compound; symmetry; method; result
trigonal WTiS2Se2; P3m1, No. 156; rev-vdW-DF2; "volume of the unit cell 118.6 Å³; number of atoms in the cell 6"
calcite LuBO3; R-3c; GGA-PBEsol; "cell volume (hexagonal axes) 337.2 Å³; number of atoms in the cell 30"
RhCu2Al; P4/mmm; revTPSS; conventional cell volume (Z = 1) 49.57 Å³
trigonal CsScS2O8; P-3m1, No. 164; SevenNet-0 (machine-learned potential); volume of the conventional unit cell (12 atoms) 215.4 Å³
rhombohedral NaLaTi2O6 (sodium lanthanum titanate); R3, No. 146; HSE; cell volume (hexagonal axes, 30 atoms) 344.1 Å³
SnSb7; R3m; r2SCAN+D3(BJ); "volume of the unit cell (hexagonal axes) 724.9 Å³; number of formula units Z 3; volume per atom 30.21 Å³"
tetragonal Y4PtNi3; I4/mmm, No. 139; HSE; "volume of the unit cell 632.4 Å³; number of atoms in the cell 32; volume per atom 19.76 Å³"
orthorhombic Y6PtAg5; Cmmm, No. 65; r²SCAN; unit cell volume (24 atoms) 558.7 Å³